Crystal & Symmetry & System & Theory & Remark & Result \\
\hline
a-Si$_{20}$Sb$_{43}$Te$_{37}$ (at.%) & - & - & r2SCAN+rVV10 & a learned potential made the glass; its conductivities tend to be high & κ$_{min}$ (Cahill-Pohl, 300 K) 0.28 W/(m K); Cahill-Pohl minimum thermal conductivity at high temperature 0.28 W/(m K); v$_{L}$ 2.45 km s⁻¹; v$_{T}$ 1.37 km s⁻¹ \\
Tb3CuSiSe7 & P63 & Cu on Si's site & r2SCAN with HSE06 band edges & - & zero-phonon line energy E$_{ZPL}$ for capture of a hole by the defect with charge -3 1.34 eV \\
Sr$_{3}$Mo$_{2}$N$_{6}$ & Imm2, #44 & 300 K & DFT-r2SCAN & - & a-axis lattice thermal conductivity of a single 100 nm grain 6.6 W/(m K); lattice thermal conductivity κ$_{L}$ of an individual 100 nm crystallite along the b axis 2.7 W/(m K); κ$_{L}$ along c in a single 100 nm grain 3.6 W/(m K) \\
Tl2Pb2USe6 & C2/m & - & r2SCAN+rVV10 & - & electric field gradient V$_{zz}$ at Tl -4.18 ×10²¹ V/m²; η of the EFG at Tl 0.40; electric field gradient V$_{zz}$ at Pb -3.13 ×10²¹ V/m²; η of the EFG at Pb 0.57; electric field gradient V$_{zz}$ at U 3.99 ×10²¹ V/m²; η of the EFG at U 0.14 \\
NbMoS$_{4}$ & R3m, #160 & superlattice period 2 + 2 & rVV10 & - & average DOS within approximately ±0.4 eV of the Fermi level 0.381 states/eV per atom \\
Al$_{3}$O$_{3}$N & R-3m, #166 & - & DFT-r2SCAN & - & electron polaron coupling constant α 1.41; electron polaron stabilization energy 149 meV; polaronic electron mass 0.51 m_0; α$_{h}$ 3.19; E$_{b}$ (hole polaron) 344 meV; effective mass of the hole polaron 3.9 m_0 \\
Mn$_{3}$Al$_{2}$Ge & Cmmm, #65 & - & DFT-HSE06 & doubtful: it includes the strain energy of another functional's geometry & enthalpy of formation 0.10 eV/atom \\
BaOsO$_{3}$ & Pm-3m, #221 & 189Os Mössbauer spectrum & DFT-r2SCAN & - & Os isomer shift relative to a ¹⁸⁹Ir source 1.43 mm/s \\
Nb$_{3}$S$_{5}$ & P1, #1 & - & r2SCAN + SOC & The undoped crystal's own electrons and holes change the coefficient by 10 μV/K or more up to 10²⁰ per cm³ at 300 K, up to 10²⁰ at 600 K and up to 10²¹ at 900 K, and the second set's often at heavier doping and lower temperature too. Those values hang on the overlap, and on giving electrons and holes the same relaxation time. r2SCAN can close a real gap. HSE06 gives these bands no gap & intrinsic S(300 K) along the σ$_{max}$ axis 18 uV/K; intrinsic S(600 K) along the σ$_{max}$ axis 31 uV/K; intrinsic S(900 K) along the σ$_{max}$ axis 67 uV/K; undoped Seebeck coefficient along the second-best conducting direction at 300 K -43 uV/K; undoped Seebeck coefficient along the second-best conducting direction at 600 K 1 uV/K; undoped Seebeck coefficient along the second-best conducting direction at 900 K 34 uV/K \\
Ag2GeO3 & P212121 & - & DFT-r2SCAN & - & electron polaron coupling constant α 1.23; electron polaron stabilization energy 49 meV; polaronic electron mass 0.68 m_0; α$_{h}$ 1.94; E$_{b}$ (hole polaron) 77 meV; effective mass of the hole polaron 1.9 m_0 \\
Cu4W3MoO16 & P1 & - & DFT-r2SCAN & - & electron band mass 9.80 m_0 \\
CaSn2O5 & P-1 & - & DFT-r2SCAN & - & calculated smallest direct gap 2.66 eV; calculated fundamental gap including spin–orbit effects 2.50 eV \\